{"formula": "CrV2MoO6", "sg": "R3", "xc": "r2SCAN+U", "shear modulus [GPa]": 87.1, "Young's modulus [GPa]": 231, "Poisson ratio": 0.32, "density [g/cm³]": 5.48, "hydrostatic bulk modulus [GPa]": 218, "universal anisotropy index": 0.20}